r2SCAN+rVV10 gives BL GaGeTe a normal stiffness per unit area of 36.4 GPa/nm, a shear stiffness of 12.3 GPa/nm and a vertical separation Δz from the lower layer's top atom to the upper layer's bottom atom of 3.527 angstrom.
r2SCAN+rVV10 gives BL AlOCl (remark: this method failed a lab check: normal stiffness) a normal stiffness per unit area of 47.6 GPa/nm.
r2SCAN+rVV10 predicts that BL NiSe has a normal stiffness per unit area of 106 GPa/nm, a shear stiffness of 22.6 GPa/nm and a vertical separation Δz from the lower layer's top atom to the upper layer's bottom atom of 2.83 angstrom.